First-principles data

ScGa2AlN4 [No. 115] by PET-OMat-S (machine-learned potential) -> cell volume (8 atoms) 97.37 Å³
Ce2SiGe [Pmn21] by MACE-MPA-0 (machine-learned potential) -> volume of the conventional unit cell 190.7 Å³, number of formula units Z 2, volume per atom 23.84 Å³
Sr2HfZrO6 [Amm2] by DFT-PBE -> cell volume 288.0 Å³, number of atoms in the cell 20
Ca5Ag4Zn [No. 123] by PET-OMat-S (machine-learned potential) -> volume of the conventional unit cell 256.5 Å³, number of formula units Z 1, volume per atom 25.65 Å³
SnPb3S4 [No. 65] by DFT-PBE -> conventional cell volume 424.8 Å³, number of formula units Z 2
YbIn3 [Pm-3m] by PBE0 -> volume of the unit cell (Z = 1) 101.9 Å³
ordered Hf0.5Zr0.5 [No. 8] by PET-MAD-S 1.6 (machine-learned potential) -> volume of the conventional unit cell (12 atoms) 276.6 Å³
Be2YTaSi2 [No. 164] by DFT-PBEsol -> volume of the unit cell 86.93 Å³, number of formula units Z 1
Dy3Cu3Sb4 [I-43d] by DFT (r2SCAN) -> volume of the unit cell 867.2 Å³, number of formula units Z 4, volume per atom 21.68 Å³
TlF2 [P4/mmm] by hybrid DFT (HSE06) -> unit cell volume (Z = 2) 97.32 Å³
K4SnTe4 [No. 215] by DFT-PBE -> conventional cell volume 385.2 Å³, number of atoms in the cell 9
Hf4TiSnSi2O16 [No. 115] by PET-OMat-S (machine-learned potential) -> volume of the conventional unit cell 286.0 Å³, number of formula units Z 1, volume per atom 11.92 Å³
TaNbSb2O10 [No. 6] by DFT-PBEsol -> cell volume 192.0 Å³, number of formula units Z 1
MgBiS2I [C2/m] by hybrid DFT (HSE06) -> cell volume 518.7 Å³, number of atoms in the cell 20
β-SrCN2 [R-3m] by TPSS -> volume of the conventional unit cell (hexagonal axes, 12 atoms) 210.1 Å³
double perovskite Na2LiAlH6 by DFT (r2SCAN) -> cell volume V (Z = 4) 387.6 Å³